{"compound": "orthorhombic Ca2Si", "space_group": "Pnma", "method": "HSE06 with spin–orbit coupling", "intrinsic a-axis thermopower at 600 K [uV/K]": 390, "intrinsic a-axis thermopower at 900 K [uV/K]": 226, "intrinsic Seebeck coefficient along the b axis at 600 K [uV/K]": -636, "intrinsic Seebeck coefficient along the b axis at 900 K [uV/K]": -465, "undoped c-axis Seebeck coefficient at 600 K [uV/K]": -335, "undoped c-axis Seebeck coefficient at 900 K [uV/K]": -302}
{"compound": "FeNi9Ga2", "space_group": "P-3m1", "method": "DFT-r2SCAN", "bulk elastic modulus [GPa]": 206}
{"compound": "Hg7P6Br4", "space_group": "P21/c", "method": "DFT-r2SCAN", "G-modulus [GPa]": 17.0, "E [GPa]": 44.0, "transverse contraction ratio": 0.29, "crystallographic density Dx [g cm⁻³]": 7.20, "modulus of hydrostatic compression [GPa]": 34.8, "universal anisotropy index A^U": 0.32}
{"compound": "Na2UTeO7", "space_group": "Ama2", "method": "DFT-r2SCAN", "r2SCAN band gap without spin-orbit coupling [eV]": 2.21}
{"compound": "parakeldyshite (Na2ZrSi2O7)", "space_group": "P-1", "method": "DFT-r2SCAN", "specific heat capacity at constant volume cV (T = 298 K) [kJ/(kg K)]": 0.691}
{"compound": "Ho3Pt4", "space_group": "R-3", "method": "DFT-r2SCAN", "interband ε2 at 0.5 eV": 69, "interband ε2 at 0.75 eV": 49, "interband ε2 at 1 eV": 42, "interband ε2 at 1.25 eV": 35, "interband ε2 at 1.5 eV": 28, "interband ε2 at 2 eV": 21}
{"compound": "3R-NbS2", "space_group": "R3m", "system": "+4.5% [11-20]/[0001] shear strain", "method": "DFT (LDA)", "N(E) within ~0.2 eV of EF [states/eV per atom]": 0.940, "avg. Fermi velocity vF [10⁵ m/s]": 2.307}
{"compound": "BaHfGe2O7", "space_group": "C2", "method": "DFT-r2SCAN", "magnitude of the Hf quadrupole coupling constant [MHz]": 1412, "highest Hf NQR frequency [MHz]": 302, "electric field gradient Vzz at Ge [×10²¹ V/m²]": -7.16, "asymmetry parameter η of the Ge EFG tensor": 0.95, "magnitude of the Ge quadrupole coupling constant [MHz]": 33.9, "highest Ge NQR frequency [MHz]": 5.22}
{"compound": "CuMg30MnO32", "space_group": "P4/mmm", "method": "r²SCAN+U", "electron effective mass for density of states calculations [m0]": 2.1, "300 K effective density of conduction-band states NC [cm^-3]": 7.6e+19, "separation between the lowest conduction band and the next one of the same spin [eV]": 3.64, "energy distance to the bottom of the conduction band of opposite spin [eV]": 3.05, "hole effective mass mh* [m0]": 36, "mdh* [m0]": 6.7}
{"compound": "Mg2In6Sn", "space_group": "C2/m", "method": "DFT-r2SCAN", "D(EF) with spin-orbit interaction [per eV per atom]": 0.43}
{"compound": "CsCl-type YbAg", "method": "DFT-r2SCAN", "pressure coefficient dω/dp of the highest optical phonon [cm-1/GPa]": 3.8, "Grüneisen parameter γi of the highest-wavenumber mode": 1.90, "minimum mode Grüneisen parameter for frequencies at or above 50 cm-1": 1.9, "volumetric elastic modulus [GPa]": 53}
{"compound": "RuRh5Pd2", "space_group": "I4/mmm", "method": "DFT-r2SCAN", "interband ε2 at 0.5 eV": 270, "interband ε2 at 0.75 eV": 160, "interband ε2 at 1 eV": 90, "interband ε2 at 1.25 eV": 58, "interband ε2 at 1.5 eV": 44, "interband ε2 at 2 eV": 29}
{"compound": "InAl3N2As2", "space_group": "P3m1", "system": "pressurized to 20 GPa", "method": "PET-MAD-S 1.6 (machine-learned potential)", "softest optical mode frequency at q = 0 (negative if unstable) [cm-1]": 36.26}
{"compound": "Ba3B6O11(OH)2", "space_group": "Pc", "system": "600 K", "method": "DFT-r2SCAN", "third-order force as a percentage of the second-order force for classical thermal displacements": 18, "4ph percentage of the scattering rate of heat-carrying modes": 27, "Wigner coherence term as a percentage of total κL": 59}
{"compound": "BeTe", "space_group": "R-3m", "system": "300 K", "method": "r²SCAN+rVV10", "third-order force as a percentage of the second-order force for classical thermal displacements": 19, "4ph percentage of the scattering rate of heat-carrying modes": 8, "Wigner coherence term as a percentage of total κL": 0.00}
{"compound": "Ni2Pt", "space_group": "C2/m", "method": "DFT-r2SCAN", "average QTAIM atomic volume of Ni [Å3]": 10.4, "average QTAIM atomic volume of Pt [Å3]": 16.4}
{"compound": "V2Co3Ga3", "space_group": "Immm", "method": "DFT-r2SCAN", "V 3d partial density of states at the Fermi level per eV per V atom": 0.66, "Co 3d partial density of states at the Fermi level per eV per Co atom": 0.41, "Ga 4s partial density of states at the Fermi level per eV per Ga atom": 0.015, "Ga 4p partial density of states at the Fermi level per eV per Ga atom": 0.098}
{"compound": "MgBeSn2P4", "space_group": "I-4", "method": "DFT-r2SCAN", "in-plane electron effective mass m*ab [m0]": 0.25, "electron effective mass along the c axis [m0]": 0.53}
{"compound": "NbS2–BiOI monolayer interface", "method": "r²SCAN+rVV10", "ideal work of separation (unrelaxed) [J/m²]": 0.241, "height of the monolayer above the substrate surface [angstrom]": 3.47, "contact work function [eV]": 6.30, "vacuum level shift on adding the 2D layer [eV]": -0.210}
{"compound": "Au(111) on NbC(001) (rock salt structure)", "method": "r²SCAN+rVV10", "separation work [J/m²]": 1.70, "work of adhesion (lesser of the work of separation and twice the metal surface energy) [J/m²]": 1.70, "interfacial spacing d [angstrom]": 2.68}
{"compound": "Mn2CoSb", "space_group": "Imm2", "method": "DFT-r2SCAN", "pressure coefficient dω/dp of the highest optical phonon [cm-1/GPa]": 7.1, "Grüneisen parameter γi of the highest-wavenumber mode": 1.98, "volumetric elastic modulus [GPa]": 67}
{"compound": "TcOF4", "space_group": "C2/c", "method": "r²SCAN+rVV10", "average of the 5 shortest interatomic distances from the Tc site [angstrom]": 1.812}
{"compound": "Na8As2Po", "space_group": "Immm", "method": "r²SCAN shifted to the HSE06 gap with spin–orbit coupling", "refractive index at 589 nm for light polarized along a": 2.99, "refractive index at 589 nm for light polarized along b": 3.11, "nc(589 nm)": 3.08}
{"compound": "W3MnIr4", "space_group": "I4/mmm", "method": "DFT-r2SCAN", "electronic density of states at the Fermi level N(EF) [per eV per atom]": 0.49}
{"compound": "V2MoRe", "space_group": "Fm-3m", "method": "DFT-r2SCAN", "magnetization M [μ_B/atom]": 0.00}
{"compound": "MgAlON", "space_group": "Pca21", "method": "DFT-r2SCAN", "c-axis hole mass mh,c [m0]": 0.70, "hole effective mass along the a axis [m0]": 3.0}
{"compound": "BaCO3(001) [Pnma] with a SnS2(0001) [P-3m1] overlayer", "method": "r²SCAN+rVV10 with HSE06 band edges", "band offset VBM(SnS2) − VBM(BaCO3) [eV]": -0.90, "band offset CBM(SnS2) − CBM(BaCO3) [eV]": -4.88}
{"compound": "1T-VSe2", "method": "r²SCAN+rVV10", "λ_dip (reflectance) [nm]": 440, "reflectance R(λ_dip) [%]": 31}
{"compound": "HfNb2Au", "space_group": "P4/mmm", "method": "r²SCAN+SOC", "N(E) within ~0.2 eV of EF [states/eV per atom]": 0.745}
{"compound": "Nb5Rh", "space_group": "Cmmm", "method": "DFT-r2SCAN", "formation enthalpy [eV atom⁻¹]": -0.19}
{"compound": "alpha-Al2O3", "system": "(Si(Al) + Zn(Al)) complex", "method": "DFT-r2SCAN", "remark": "some electrons of Si_Al–Zn_Al(-4) may be the host's own; Si_Al–Zn_Al(-4) may not be converged", "metastable (3-/4-) charge transition level above the VBM [eV]": 7.45}
{"compound": "BaGaSiF", "space_group": "P4/nmm", "method": "DFT-HSE06", "average volume per atom [Å^3/atom]": 21.8}